Simulation summary

When Hg3SeTe5Zn3 (space group P3m1) is calculated with PET-MAD-S 1.6 (machine-learned potential), the conventional cell volume is 371.5 Å³ and the number of atoms in the cell is 12.
We ran r2SCAN on Heusler InNi2Sc and found that its unit cell volume (Z = 4) is 240.8 Å³.
When Cu2Sb-type Mn2Sb is calculated with PET-OMATPES (a learned potential that was trained on r2SCAN), at its own relaxed structure and not DFT's, the unit cell volume is 111.1 Å³ and the number of formula units Z is 2.
We ran r2SCAN on BaLu2ZnO5 (barium lutetium zinc oxide) (space group I4/mcm) and found that its cell volume V is 469.8 Å³, its number of formula units Z is 4 and its volume per atom is 13.05 Å³.
We ran HSE06 on Ta2Ru intermetallic (space group P-3m1) and found that its cell volume V (Z = 2) is 97.44 Å³ and its volume per atom is 16.24 Å³.
We ran MACE-MPA-0 (machine-learned potential) on Y3PdAg2 intermetallic (space group P-3m1) and found that its volume of the unit cell is 141.1 Å³ and its number of atoms in the cell is 6.
We ran EAM (force field) on AgCu7 intermetallic (space group P4/mmm) and found that its unit cell volume is 100.4 Å³ and its number of formula units Z is 1.
When CsVI3 (space group P63/mmc) is calculated with MACE-MPA-0 (machine-learned potential) (remark: not the ground state), the conventional cell volume is 412.2 Å³ and the number of formula units Z is 2.
We ran LDA on GaAl2Sb3 (gallium aluminum antimonide) (space group P3m1) and found that its volume of the conventional unit cell (6 atoms) is 169.1 Å³.
We ran PBEsol on CaO2 (calcium oxide) (space group Pa-3) and found that its cell volume (12 atoms) is 157.1 Å³.
We ran r2SCAN on K2MgGeS4 (space group C2) and found that its cell volume is 420.8 Å³ and its number of formula units Z is 2.
When LaZnSn2 intermetallic (space group P4/nmm) is calculated with r2SCAN, the cell volume V is 208.0 Å³ and the number of formula units Z is 2.
When Fe3CoN4 (iron cobalt nitride) (space group P-43m) is calculated with AM05, the volume of the unit cell is 73.23 Å³, the number of atoms in the cell is 8 and the volume per atom is 9.153 Å³.
When Zr3C2 (space group Immm) is calculated with r2SCAN, the conventional cell volume (10 atoms) is 157.3 Å³.
When BaMg2Au3 (space group P4/mmm) is calculated with PET-OMat-S (machine-learned potential), the volume of the unit cell is 134.1 Å³, the number of formula units Z is 1 and the volume per atom is 22.34 Å³.
When KLuO2 (space group P63/mmc) is calculated with LDA, the volume of the unit cell is 114.9 Å³ and the number of atoms in the cell is 8.
We ran r2SCAN on WC-type SZr and found that its unit cell volume is 35.80 Å³, its number of formula units Z is 1 and its volume per atom is 17.90 Å³.
When LaCoAl intermetallic (space group P4/nmm) is calculated with r2SCAN, the unit cell volume is 134.0 Å³, the number of atoms in the cell is 6 and the volume per atom is 22.34 Å³.
We ran PET-MAD-S 1.6 (machine-learned potential) on Ba2Zn3 intermetallic (space group C2/m) and found that its conventional cell volume is 295.8 Å³ and its number of atoms in the cell is 10.
We ran PBE on BaPSe3 (space group P21/c) and found that its cell volume is 603.4 Å³ and its number of atoms in the cell is 20.
We ran PBEsol on Cs8SSeTe2 (space group P2/m) and found that its unit cell volume is 610.9 Å³, its number of atoms in the cell is 12 and its volume per atom is 50.91 Å³.
We ran GFN1-xTB (tight binding) on InGa2Al3P6 (space group P-4m2) and found that its unit cell volume is 268.8 Å³ and its number of atoms in the cell is 12.
We ran PBE on AgO (silver oxide) (space group P4/mmm) and found that its unit cell volume is 53.76 Å³ and its number of formula units Z is 2.
When Al2GeO6Zr (space group P-3m1) is calculated with r2SCAN+rVV10, the unit cell volume is 112.7 Å³ and the number of atoms in the cell is 10.
We ran PBEsol on NbNi3 (space group Fmmm) and found that its unit cell volume is 190.2 Å³ and its number of atoms in the cell is 16.
We ran r2SCAN on MgZrCuAg intermetallic (space group F-43m) and found that its volume of the unit cell (Z = 4) is 280.6 Å³.
We ran HSEsol on ferroelectric P2S6Sn2 and found that its cell volume V is 459.4 Å³ and its number of formula units Z is 2.
When K (space group Im-3m) is calculated with LDA, the unit cell volume is 125.1 Å³ and the number of atoms in the cell is 2.
We ran r2SCAN on SrOsSi3 (strontium osmium silicide) (space group I4mm) and found that its volume of the conventional unit cell (Z = 2) is 183.8 Å³.
We ran r2SCAN on TlTaB2O6 (space group Cc) and found that its unit cell volume is 548.8 Å³, its number of formula units Z is 4 and its volume per atom is 13.72 Å³.
When CaSn2O3 (calcium tin oxide) (space group Pnma) is calculated with LDA, the conventional cell volume is 414.9 Å³, the number of atoms in the cell is 24 and the volume per atom is 17.29 Å³.
We ran PBEsol on ScMoN3 (scandium molybdenum nitride) (space group Ama2) and found that its unit-cell volume (Z = 4) is 257.0 Å³.